| Compound | Symmetry | System | Theory | Remark | Result | expt. |
|---|---|---|---|---|---|---|
| NaNb8C6As4 | Pm | - | r2SCAN meta-GGA | - | density 6.52 g/cm³; cohesive energy 6.35 eV/atom; states at Fermi level 0.422 per eV per atom | - |
| CdMg3S3Se | No. 25 | - | r2SCAN meta-GGA | - | density 3.091 g/cm³; mean distance to the nearest neighbour 2.483 Å; lattice constant a 4.098 Å; lattice constant b 4.098 Å; lattice constant c 11.53 Å; mean distance from the Mg site to its 4 nearest neighbours 2.493 Å | - |
| LiSr4Bi3O12 | Im-3m | - | HSE06 hybrid DFT | - | density 6.758 g/cm³; mean distance to the nearest neighbour 2.219 Å; lattice constant a 8.330 Å; mean distance from Sr to its 12 nearest neighbours 2.946 Å | - |
| Cd2ZnS3 | No. 44 | - | r2SCAN meta-GGA | - | density 4.59 g/cm³; energy above competing phases 12 meV/atom; cohesive energy 2.93 eV/atom | - |
| Mn3Al2B | No. 213 | - | r2SCAN meta-GGA | - | density 5.27 g/cm³; energy above competing phases 144 meV/atom; cohesive energy 4.07 eV/atom; states at Fermi level 0.51 per eV per atom | - |
| amorphous Ge27As19Te54 | - | - | r2SCAN+rVV10 | a learned potential made the glass | density 5.29 g/cm³ | - |
| rock-salt GeTe | - | - | r2SCAN+rVV10 | - | density 6.33 g/cm³; cohesive energy 3.30 eV/atom | density 6.14 g/cm³ (halite); GeTe (R3m): cohesive energy 589 kJ/mol (heats of formation) |
| ZrTi3B2 | No. 1 | P1 order with 46% unlike pairs | r2SCAN meta-GGA | - | density 5.059 g/cm³; mean distance to the nearest neighbour 2.192 Å; lattice constant a 5.605 Å; lattice constant b 5.609 Å; lattice constant c 6.114 Å | - |
| a-Si0.68La0.21Al0.11O1.058N0.521 | - | - | a learned potential | - | density 3.621 g/cm³; number density 74.554 atoms/nm³; mean coordination of the cations 4.652 | - |
| Y15CoSe16S16 | No. 1 | - | r2SCAN meta-GGA | - | density 4.50 g/cm³; energy above competing phases 37 meV/atom; cohesive energy 5.03 eV/atom | - |
| MnAlB | No. 12 | - | r2SCAN meta-GGA | - | density 4.93 g/cm³; energy above competing phases 143 meV/atom; cohesive energy 4.53 eV/atom; states at Fermi level 0.05 per eV per atom | - |
| amorphous Si81La19 oxynitride with 18% N | - | - | a learned potential | - | density 3.257 g/cm³; number density 70.462 atoms/nm³; mean coordination of the cations 4.524 | - |
| (CH3F)2(Cl2) | No. 12 | - | rev-vdW-DF2 | - | density 1.44 g/cm³; energy above competing phases 270 meV/atom | - |
| amorphous 75HfO2-17SiO2-8ZrO2 (mol%) | - | - | r2SCAN+rVV10 | a learned potential made the glass | density 7.942 g/cm³; Young's modulus 131.331 GPa; mean coordination of the cations 6.040; mean bond length 2.054 Å; formation energy -3.582 eV/atom | - |
| amorphous 57.8Ta2O5-14.7Bi2O3-27.6SiO2 (mol%) | - | - | r2SCAN+rVV10 | a learned potential made the glass | density 7.01 g/cm³ | - |
| Cu3TiTe4 | P-43m | - | r2SCAN+rVV10 | - | density 6.18 g/cm³; energy above competing phases 10 meV/atom; cohesive energy 3.79 eV/atom; states at Fermi level 0.86 per eV per atom | - |
| B3N3I2 | No. 7 | - | r2SCAN+rVV10 | - | density 4.01 g/cm³; cohesive energy 5.55 eV/atom | - |
| a-Sb55Te35Se10 | - | - | r2SCAN+rVV10 | a learned potential made the glass | density 5.904 g/cm³; Young's modulus 23.876 GPa; mean coordination 2.717; mean bond length 2.870 Å; formation energy 0.008 eV/atom | - |
| Mo2Si2O7 | P21/c | - | r2SCAN+U | - | density 4.81 g/cm³; energy above competing phases 45 meV/atom | - |
| Y2MgRh2 | No. 127 | - | DFT (PBEsol) | - | density 6.60 g/cm³; energy above competing phases 56 meV/atom; states at Fermi level 0.58 per eV per atom | - |
| ceria (CeO2) | No. 225 | - | r2SCAN meta-GGA | - | density 7.11 g/cm³; cohesive energy 6.94 eV/atom | density 7.3 g/cm³ (approximate) |
| amorphous Si40Hf32Ta28 oxide | - | - | r2SCAN+rVV10 | a learned potential made the glass | density 5.830 g/cm³; Young's modulus 86.342 GPa; mean coordination of the cations 5.032; mean bond length 1.891 Å; formation energy -3.183 eV/atom | - |
| amorphous 62Al2O3-25P2O5-13Na2O (mol%) | - | - | r2SCAN+rVV10 | a learned potential made the glass | density 2.71 g/cm³ | - |
| V | No. 229 | - | r2SCAN meta-GGA | - | density 6.38 g/cm³; energy above competing phases 0 meV/atom; cohesive energy 4.67 eV/atom; states at Fermi level 1.67 per eV per atom | density 6110 kg/m³ (cubic, 298 K), cohesive energy 515 kJ/mol (heat of atomization) |